formula  symmetry  case  functional  bulk modulus K [GPa]
Ga2PAs  R-3m  on the lattice of Al2PAs  PET-OMat-S (machine-learned potential)  101
Mo3BC  Cmcm  -  DFT-r2SCAN  314
TaZrGe2  R-3m  -  PET-OMAD-S (machine-learned potential)  137
AlWRuC  P-6m2  -  PET-MAD-S 1.6 (machine-learned potential)  243